Simulation summary

DFT-r2SCAN run on Cu6Sn5 (space group C2/c), dilute Mn solute (remark: it replaces Cu) finished: ΔH_sol at saturation = 0.21 eV, volume change ΔV = 3.5 Å³ per solute atom, solute magnetic moment = 3.4 Bohr magnetons